First-principles data

crystal; space group; system; experiment; method; remark; result
B1 P1; P-6m2, No. 187; -; -; TPSS; -; "D(E) averaged from about 0.2 eV below to about 0.2 eV above EF 0.298 states/eV per atom; mean Fermi speed 14.49 10⁵ m/s"
Au-Ag-In compound AuAgIn; F-43m, No. 216; -; -; PBE+SOC; -; "D(E) averaged from about 0.2 eV below to about 0.2 eV above EF 0.386 states/eV per atom; mean Fermi speed 11.07 10⁵ m/s"
Li-Cd compound Li5Cd2; R-3m, No. 166; -; -; PW91; -; D(E) averaged from about 0.2 eV below to about 0.2 eV above EF 0.440 states/eV per atom
P1 Te2 Ti2; -; 2D slab, bilayer, 180° twist, Te on top of Te; -; r²SCAN+D3(BJ); -; "D(E) averaged from about 0.2 eV below to about 0.2 eV above EF 0.397 states/eV per atom; interlayer binding energy of the bilayer 0.303 J m⁻²"
rhombohedral Sb; R-3m; at 2 GPa; -; GGA-PBEsol; doubtful; D(E) averaged from about 0.2 eV below to about 0.2 eV above EF 0.120 states/eV per atom
InTe (indium telluride); Fm-3m, No. 225; -; -; GGA-PBE; -; "D(E) averaged from about 0.2 eV below to about 0.2 eV above EF 0.494 states/eV per atom; mean Fermi speed 9.438 10⁵ m/s"
hexagonal WC; -; -; -; GGA-PBE; -; "D(E) averaged from about 0.2 eV below to about 0.2 eV above EF 0.144 states/eV per atom; isotropically averaged Drude plasma energy 3.152 eV; intraband plasma energy for polarisation parallel to the basal plane 3.176 eV; ħω_p,c 3.105 eV; ρ0λ averaged over transport directions 26.50 10⁻¹⁶ Ω m²; basal-plane resistivity scaling figure of merit (ρ0λ) 25.17 10⁻¹⁶ Ω m²"
fcc Zr; -; -; "Zr (P63/mmc): shear modulus 34.54 GPa (298 K, average of experimental values); Zr (hcp, P63/mmc): Young's modulus 96 GPa; Zr (α, hcp, P63/mmc): Poisson's ratio 0.33 (polycrystal)"; GGA-PBE; -; "D(E) averaged from about 0.2 eV below to about 0.2 eV above EF 1.514 states/eV per atom; mean Fermi speed 4.793 10⁵ m/s; Voigt–Reuss–Hill shear modulus 33.01 GPa; VRH-averaged elastic modulus E 88.29 GPa; energy relative to hcp 39.16 meV atom⁻¹; polycrystalline Poisson's ratio ν (Hill average) 0.337"
As1 In3 N2; P3m1, No. 156; -; -; LDA; -; D(E) averaged from about 0.2 eV below to about 0.2 eV above EF 0.163 states/eV per atom
C2 Si1 W1; P3m1, No. 156; at the lattice parameters of WAlC2; -; r²SCAN; -; "D(E) averaged from about 0.2 eV below to about 0.2 eV above EF 0.313 states/eV per atom; mean Fermi speed 3.914 10⁵ m/s; isotropically averaged Drude plasma energy 3.561 eV; intraband plasma energy for polarisation parallel to the basal plane 3.586 eV; ħω_p,c 3.512 eV; ρ0λ averaged over transport directions 20.11 10⁻¹⁶ Ω m²"
LaCu2Si2 (lanthanum copper silicide); I4/mmm, No. 139; -; -; GGA-PBE; -; D(E) averaged from about 0.2 eV below to about 0.2 eV above EF 0.282 states/eV per atom
Hf2ZrTa3N6 (hafnium zirconium tantalum nitride); P-62m, No. 189; (10-10) face, 13.7 Å slab; -; GGA-PBE; -; D(E) averaged from about 0.2 eV below to about 0.2 eV above EF 0.420 states/eV per atom
V-Zn compound VZn3; Pm-3m, No. 221; P = 2 GPa; -; r²SCAN; -; "D(E) averaged from about 0.2 eV below to about 0.2 eV above EF 0.450 states/eV per atom; mean Fermi speed 3.940 10⁵ m/s"
hexagonal close-packed Lu; -; -; -; WC+SOC; -; "D(E) averaged from about 0.2 eV below to about 0.2 eV above EF 1.654 states/eV per atom; mean Fermi speed 2.938 10⁵ m/s"
C15 TaV2; Fd-3m, No. 227; (001)-plane biaxial strain: +3%; -; LDA; -; "D(E) averaged from about 0.2 eV below to about 0.2 eV above EF 1.145 states/eV per atom; strain energy 16.64 meV atom⁻¹; mean in-plane stress (negative in compression) 6.747 GPa"
HfZrTiN3; P3m1; +1.5% biaxial strain in the (0001) plane; -; AM05; -; D(E) averaged from about 0.2 eV below to about 0.2 eV above EF 0.344 states/eV per atom
Rh-Pt-Ru-Al compound RhPtRuAl3; P4mm, No. 99; -; -; r²SCAN; -; D(E) averaged from about 0.2 eV below to about 0.2 eV above EF 0.202 states/eV per atom
NaAg2; Fd-3m; -; -; GGA-PBEsol; -; "D(E) averaged from about 0.2 eV below to about 0.2 eV above EF 0.270 states/eV per atom; isotropically averaged Drude plasma energy 6.041 eV; ρ0λ averaged over transport directions 13.69 10⁻¹⁶ Ω m²"
L12 Pt3In; -; -1.5% (001) biaxial strain, out-of-plane dimension fixed; -; r²SCAN; -; "D(E) averaged from about 0.2 eV below to about 0.2 eV above EF 0.682 states/eV per atom; mean Fermi speed 4.311 10⁵ m/s; isotropically averaged Drude plasma energy 5.157 eV; intraband plasma energy for polarisation parallel to the basal plane 5.231 eV; ħω_p,c 5.004 eV; ρ0λ averaged over transport directions 9.378 10⁻¹⁶ Ω m²"
InAu2Sb (indium gold antimonide); P-6m2, No. 187; -; -; r²SCAN; -; "D(E) averaged from about 0.2 eV below to about 0.2 eV above EF 0.324 states/eV per atom; mean Fermi speed 9.660 10⁵ m/s; isotropically averaged Drude plasma energy 6.322 eV; intraband plasma energy for polarisation parallel to the basal plane 6.609 eV; ħω_p,c 5.704 eV; ρ0λ averaged over transport directions 13.23 10⁻¹⁶ Ω m²"
rock salt HfC; Fm-3m, No. 225; (110)-plane biaxial strain: +1%; -; GGA-PBE; -; "D(E) averaged from about 0.2 eV below to about 0.2 eV above EF 0.142 states/eV per atom; isotropically averaged Drude plasma energy 3.514 eV; ρ0λ averaged over transport directions 27.81 10⁻¹⁶ Ω m²; strain energy 4.111 meV atom⁻¹; mean in-plane stress (negative in compression) 5.232 GPa"
TiMoN2 (titanium molybdenum nitride); P-6m2, No. 187; -; -; r²SCAN; -; "D(E) averaged from about 0.2 eV below to about 0.2 eV above EF 0.274 states/eV per atom; mean Fermi speed 2.205 10⁵ m/s; isotropically averaged Drude plasma energy 2.012 eV; intraband plasma energy for polarisation parallel to the basal plane 2.273 eV; ρ0λ averaged over transport directions 30.86 10⁻¹⁶ Ω m²; basal-plane resistivity scaling figure of merit (ρ0λ) 24.58 10⁻¹⁶ Ω m²"
NbZn3; -; (111) film, about 9 Å thick; -; r²SCAN; -; D(E) averaged from about 0.2 eV below to about 0.2 eV above EF 0.622 states/eV per atom
Ru-Mo compound RuMo; R-3m, No. 166; at the lattice parameters of RuRh; -; GGA-PBEsol; -; "D(E) averaged from about 0.2 eV below to about 0.2 eV above EF 0.930 states/eV per atom; mean Fermi speed 6.193 10⁵ m/s; isotropically averaged Drude plasma energy 9.404 eV; intraband plasma energy for polarisation parallel to the basal plane 9.958 eV; ħω_p,c 8.184 eV; ρ0λ averaged over transport directions 4.349 10⁻¹⁶ Ω m²"
Zr2RuC; P63/mmc; -; -; r²SCAN; -; "D(E) averaged from about 0.2 eV below to about 0.2 eV above EF 0.661 states/eV per atom; Voigt–Reuss–Hill shear modulus 80.70 GPa; VRH-averaged elastic modulus E 211.1 GPa; stiffness matrix element C11 301.7 GPa; stiffness matrix element C12 94.43 GPa; stiffness matrix element C13 132.3 GPa"
Ba2TiNbS6 (barium titanium niobium sulfide); P-3m1, No. 164; -; -; LDA; doubtful; D(E) averaged from about 0.2 eV below to about 0.2 eV above EF 0.111 states/eV per atom
BiTe (bismuth telluride); R-3m, No. 166; -; -; GGA-PBEsol; -; D(E) averaged from about 0.2 eV below to about 0.2 eV above EF 0.641 states/eV per atom
A15 Nb3Sn; -; +1.5% (001) biaxial strain, out-of-plane dimension fixed; -; LDA; -; D(E) averaged from about 0.2 eV below to about 0.2 eV above EF 1.409 states/eV per atom
Hf3MoN4 (hafnium molybdenum nitride); P-6m2, No. 187; at the lattice parameters of Nb3MoN4; -; GGA-PBE; -; D(E) averaged from about 0.2 eV below to about 0.2 eV above EF 0.513 states/eV per atom
alpha-Ca; -; P = 6 GPa; -; r²SCAN+D3(BJ); doubtful: the average over energy may be far from the value at the Fermi level itself, and can even change the other way; D(E) averaged from about 0.2 eV below to about 0.2 eV above EF 1.040 states/eV per atom
C1 N1 Nb1 Ta1; P3m1, No. 156; -; -; GGA-PBEsol; -; "D(E) averaged from about 0.2 eV below to about 0.2 eV above EF 0.599 states/eV per atom; mean Fermi speed 3.386 10⁵ m/s; isotropically averaged Drude plasma energy 4.358 eV; intraband plasma energy for polarisation parallel to the basal plane 3.956 eV; ħω_p,c 5.068 eV; ρ0λ averaged over transport directions 11.05 10⁻¹⁶ Ω m²"
TiP-type ZrAs; P63/mmc, No. 194; -; -; GGA-PBE; -; D(E) averaged from about 0.2 eV below to about 0.2 eV above EF 0.328 states/eV per atom